DFT results

Task: estimate the MS-PBEl result for Mg2YAs2 [#164].
Answer: cell volume V (Z = 1) 112.9 Å³

Q: What does r2SCAN+D3(BJ)-ATM give for ordered TiTaSe0.5S0.5 [#74]?
A: The unit-cell volume is 425.8 Å³ and the number of atoms in the cell is 24.

Task: estimate the r2SCAN meta-GGA result for KNa3H2O2Cl2 [Pm].
Answer: volume of the conventional unit cell (10 atoms) 164.0 Å³

Task: estimate the DFT (PBEsol) result for Ag3PoF [Pm-3m].
Answer: cell volume V 98.30 Å³, number of atoms in the cell 5 and volume per atom 19.66 Å³